1. orthorhombic barium yttrium gallium telluride Ba2YGaTe5 in Cmc21, absolute temperature 300 K: r²SCAN+rVV10 median speed of the phonons responsible for heat conduction along the easiest heat-flow direction 1.2 km s⁻¹, τ_median of heat carriers along the axis of largest κ 12 ps
2. cubic platinum bromide PtBr2 in Pa-3: DFT (LDA) (remark: doubtful: the cell is unstable against strain in DFT) Hill-averaged shear modulus GH 12.70 GPa, Hill Young's modulus EH 36.61 GPa, elastic constant C11 113.7 GPa, elastic constant C12 98.12 GPa, elastic constant C44 17.65 GPa, νH 0.441